When intermetallic IrCo<sub>2</sub>Ga<sub>3</sub> in P4/mmm (9 GPa) is calculated with DFT (PBE), the density of states within about 0.2 eV of the Fermi level is 0.384 states/eV per atom, the spin polarisation near the Fermi level is 26.18 % and the largest spin moment on one atom is 0.308 μB.

When rock-salt ZrC in Fm-3m is calculated with DFT (r2SCAN), the resistivity at 300 K is 18.1 μΩ cm. Experimentally, it has a resistivity of 61 μΩ cm (NaCl type (B1), 300 K, 98% dense).